Q: What does MACE-MPA-0 (machine-learned potential) give for Cs2LaTa2O8 (P4/mmm, #123)?
A: The cell volume is 233.8 Å³, the number of atoms in the cell is 13 and the volume per atom is 17.99 Å³.

Task: estimate the PBEsol result for CsRbSiBrI5 (Imm2, #44).
Answer: volume of the unit cell (Z = 2) 695.0 Å³

Task: estimate the r2SCAN result for Ir3Pd13Sb16 (P2/m).
Answer: unit cell volume (32 atoms) 653.8 Å³ and volume per atom 20.43 Å³

Q: What does HSE06 give for Sr3FeSn2O9 (P-3m1, #164)?
A: The unit cell volume is 190.4 Å³ and the number of atoms in the cell is 15.

Q: What does PET-OMat-S (machine-learned potential) give for Pb3Si2C3 (P3m1, #156)?
A: The unit cell volume (Z = 1) is 154.1 Å³.

Q: What does PBE give for zinc germanium nitride (P3m1, #156)?
A: The unit-cell volume (4 atoms) is 47.94 Å³.

Task: estimate the r2SCAN+rVV10 result for Ba2Al2I (P63/mmc, #194).
Answer: unit cell volume (Z = 2) 360.4 Å³

Task: estimate the r2SCAN+U result for CsRb3V4F12 (P63/mmc, #194).
Answer: unit cell volume 654.4 Å³ and number of atoms in the cell 40

Q: What does r2SCAN+rVV10 give for Ruddlesden-Popper barium orthoplumbate?
A: The cell volume V (Z = 2) is 245.4 Å³.

Q: What does r2SCAN+rVV10 give for WC-type niobium nitride?
A: The unit cell volume (2 atoms) is 22.08 Å³ and the volume per atom is 11.04 Å³.

Task: estimate the r2SCAN result for ZnSc2S4 (Fd-3m).
Answer: volume of the unit cell 1155 Å³ and number of formula units Z 8

Q: What does r2SCAN+rVV10 give for BeGeSb2 (I-42d, #122)?
A: The unit cell volume is 401.3 Å³ and the number of formula units Z is 4.

Q: What does r2SCAN+rVV10 give for SbAsO3 (P21/c, #14)?
A: The conventional cell volume is 336.8 Å³ and the number of formula units Z is 4.

Task: estimate the r2SCAN+rVV10 result for CsNaCd2Te3 (P2221, #17).
Answer: volume of the conventional unit cell (14 atoms) 493.1 Å³

Q: What does r2SCAN give for strontium lanthanum aluminate (I4mm, #107)?
A: The conventional cell volume is 177.4 Å³, the number of atoms in the cell is 14 and the volume per atom is 12.67 Å³.

Task: estimate the PBE result for Pb2CGe (P3m1, #156).
Answer: unit-cell volume (4 atoms) 102.8 Å³